DFT-r2SCAN run on TiMn2GaN in P4/mmm, no. 123 finished: magnetic moment = 0.00 μB per formula unit
DFT-r2SCAN run on SrSb3O6 in R-3, no. 148 finished: total spin moment = 0.00 μB/formula unit